Simulation summary

Task: estimate the derived from AMSET without the carriers' screening of phonons (r2SCAN's bands fitted to HSE06's, with spin-orbit coupling), and from the phonons' Boltzmann equation (r2SCAN+rVV10) result for Ag2ZnSnS4 (AZTS) (I-42m, No. 121).
Answer: peak figure of merit with electrons at 300 K for the calculated lattice 0.082